Calculated properties

cubic carbon(111) grown on hexagonal silicon nitride (0001) | r²SCAN+rVV10 with HSE06 band edges | valence band lineup (C measured from Si3N4) 1.43 eV | conduction band lineup (C measured from Si3N4) 0.94 eV [measured: the interface of C with Si3N4: valence band offset 2.7 eV (C's edge is the higher, film, C is epitaxial graphene on 6H-SiC, XPS)]
P42/nmc HfO2(001) on R-3m RbLaSe2(11-20) | r²SCAN+rVV10 with HSE06 band edges | valence band lineup (HfO2 measured from RbLaSe2) -3.22 eV | conduction band lineup (HfO2 measured from RbLaSe2) 0.21 eV
perovskite praseodymium scandate (001) grown on cubic indium phosphide (110) | r²SCAN+rVV10 with HSE06 band edges (remark: 4f levels left out) | valence band lineup (PrScO3 measured from InP) -2.42 eV | conduction band lineup (PrScO3 measured from InP) 2.26 eV
columbite magnesium niobate (100) grown on ferroelectric orthorhombic hafnium oxide (210) | r²SCAN+rVV10 with HSE06 band edges | valence band lineup (MgNb2O6 measured from HfO2) -0.49 eV | conduction band lineup (MgNb2O6 measured from HfO2) -1.35 eV
Fm-3m NaF(100) on F-43m GaSb(110) | r²SCAN+rVV10 with HSE06 band edges | valence band lineup (NaF measured from GaSb) -3.85 eV | conduction band lineup (NaF measured from GaSb) 4.37 eV
orthorhombic strontium stannate (010) grown on cubic strontium titanate (100) | HSE06 (remark: this method missed its lab check) | valence band lineup (SrSnO3 measured from SrTiO3) -0.43 eV | conduction band lineup (SrSnO3 measured from SrTiO3) -0.17 eV
P-AuBr(001) grown on cubic chromium nitride (100) | r²SCAN+rVV10 with HSE06 band edges | valence band lineup (AuBr measured from CrN) -0.76 eV | conduction band lineup (AuBr measured from CrN) 0.13 eV
Pnnm CaBr2(100) on R-3m Cs2O(0001) | r²SCAN+rVV10 with HSE06 band edges | valence band lineup (CaBr2 measured from Cs2O) -4.96 eV | conduction band lineup (CaBr2 measured from Cs2O) -1.34 eV
R-3m TlBiS2(0001) on Fm-3m Na2S(111) | r²SCAN+rVV10 with HSE06 band edges | valence band lineup (TlBiS2 measured from Na2S) 1.55 eV
rhombohedral Ba3Nb2O8(0001) grown on monoclinic nickel phosphorus trisulfide (001) | r²SCAN+rVV10 with HSE06 band edges | valence band lineup (Ba3Nb2O8 measured from NiPS3) 1.07 eV | conduction band lineup (Ba3Nb2O8 measured from NiPS3) 4.27 eV
Pnma SrHfO3(010) on P4/nmm Bi2OS2(001) | r²SCAN+rVV10 with HSE06 band edges | valence band lineup (SrHfO3 measured from Bi2OS2) -1.92 eV | conduction band lineup (SrHfO3 measured from Bi2OS2) 2.88 eV
cubic lead sulfide (100) grown on cubic gallium arsenide (110) | r²SCAN+rVV10 with HSE06 band edges | valence band lineup (PbS measured from GaAs) 0.0140 eV
tetragonal barium titanate (100) grown on tetragonal germanium dioxide (100) | r²SCAN+rVV10 with HSE06 band edges | valence band lineup (BaTiO3 measured from GeO2) 0.84 eV | conduction band lineup (BaTiO3 measured from GeO2) 0.38 eV
I-42m Cu2CdSiTe4(103) on Fd-3m Si(100), fit 2 | r²SCAN+rVV10 with HSE06 band edges | valence band lineup (Cu2CdSiTe4 measured from Si) -0.279 eV | conduction band lineup (Cu2CdSiTe4 measured from Si) -0.255 eV
tetragonal barium titanate (110) grown on cubic zinc selenide (110) | r²SCAN+rVV10 with HSE06 band edges | valence band lineup (BaTiO3 measured from ZnSe) -2.60 eV | conduction band lineup (BaTiO3 measured from ZnSe) -1.65 eV
Fm-3m BaO(100) on Fm-3m CaS(100) | r²SCAN+rVV10 with HSE06 band edges | valence band lineup (BaO measured from CaS) -1.04 eV | conduction band lineup (BaO measured from CaS) -1.21 eV
hexagonal CaIn2P2(0001) grown on tetragonal thallium indium ditelluride (110) | r²SCAN+rVV10 with HSE06 band edges | valence band lineup (CaIn2P2 measured from TlInTe2) 0.504 eV | conduction band lineup (CaIn2P2 measured from TlInTe2) 0.733 eV
tetragonal Ba2ZrO4(001) grown on cubic cadmium selenide (110) | r²SCAN+rVV10 with HSE06 band edges | valence band lineup (Ba2ZrO4 measured from CdSe) -0.668 eV | conduction band lineup (Ba2ZrO4 measured from CdSe) 2.55 eV
I-42d CuInS2(101) on I-42d ZnSnP2(101), fit 2 | HSE06 (remark: this method missed its lab check) | valence band lineup (CuInS2 measured from ZnSnP2) -0.25 eV | conduction band lineup (CuInS2 measured from ZnSnP2) -0.78 eV
cubic YAG(110) grown on β-Mg2V2O7(001) | r²SCAN+rVV10 with HSE06 band edges | valence band lineup (Y3Al5O12 measured from Mg2V2O7) 0.45 eV | conduction band lineup (Y3Al5O12 measured from Mg2V2O7) 2.47 eV
P63/mmc WSe2(0001) on I4/mmm Bi2O2Se(112) | r²SCAN+rVV10 with HSE06 band edges | valence band lineup (WSe2 measured from Bi2O2Se) 0.20 eV
tetragonal scandium phosphate (110) grown on monoclinic gallium oxide (100) | r²SCAN+rVV10 with HSE06 band edges | valence band lineup (ScPO4 measured from Ga2O3) -1.30 eV | conduction band lineup (ScPO4 measured from Ga2O3) 1.24 eV
chalcopyrite-type CuPN2(110) grown on wurtz-stannite Cu2CdSiSe4(010) | r²SCAN+rVV10 with HSE06 band edges | valence band lineup (CuPN2 measured from Cu2CdSiSe4) -0.421 eV | conduction band lineup (CuPN2 measured from Cu2CdSiSe4) 1.29 eV
tetragonal RuIn3(001) grown on tetragonal hafnium oxide (001) | r²SCAN+rVV10 with HSE06 band edges | valence band lineup (RuIn3 measured from HfO2) 4.72 eV | conduction band lineup (RuIn3 measured from HfO2) -1.03 eV
tetragonal copper gallium telluride (110) grown on tetragonal magnesium fluoride (101) | r²SCAN+rVV10 with HSE06 band edges | valence band lineup (CuGaTe2 measured from MgF2) 5.50 eV | conduction band lineup (CuGaTe2 measured from MgF2) -2.93 eV
cubic germanium(100) grown on cubic cadmium selenide (100) | r²SCAN+rVV10 with HSE06 band edges | valence band lineup (Ge measured from CdSe) 1.56 eV | conduction band lineup (Ge measured from CdSe) 0.84 eV [measured: the interface of Ge with CdSe: valence band offset 1.3 eV (Ge's edge is the higher, Ge overlayer on f substrate, photoemission), conduction band offset 0.23 eV (Ge's edge is the higher, amorphous Ge on cleaved CdSe, staggered gaps, photoemission)]
cubic ceria(110) grown on cubic aluminum arsenide (110) | r²SCAN+rVV10 with HSE06 band edges | valence band lineup (CeO2 measured from AlAs) -2.51 eV | conduction band lineup (CeO2 measured from AlAs) -1.01 eV
rhombohedral indium monoselenide (0001) grown on rhombohedral strontium nitride bromide (0001) | r²SCAN+rVV10 with HSE06 band edges | valence band lineup (InSe measured from Sr2NBr) 0.22 eV | conduction band lineup (InSe measured from Sr2NBr) -1.53 eV
tetragonal AlInP2(112) [zincblende (110)] grown on cubic antiperovskite Ca3PN(110) | r²SCAN+rVV10 with HSE06 band edges | valence band lineup (AlInP2 measured from Ca3PN) -1.17 eV | conduction band lineup (AlInP2 measured from Ca3PN) -0.60 eV
tetragonal praseodymium oxychloride (001) grown on tetragonal praseodymium oxytelluride (101) | r²SCAN+rVV10 with HSE06 band edges (remark: 4f levels left out) | valence band lineup (PrOCl measured from Pr2O2Te) -4.84 eV | conduction band lineup (PrOCl measured from Pr2O2Te) -1.19 eV
P213 RuGe(110) on Pnma ScAlO3(100) | r²SCAN+rVV10 with HSE06 band edges | valence band lineup (RuGe measured from ScAlO3) 3.62 eV | conduction band lineup (RuGe measured from ScAlO3) -2.37 eV
fluorite calcium fluoride (110) grown on cubic ceria(110), fit 2 | r²SCAN+rVV10 with HSE06 band edges | valence band lineup (CaF2 measured from CeO2) -2.58 eV | conduction band lineup (CaF2 measured from CeO2) 3.43 eV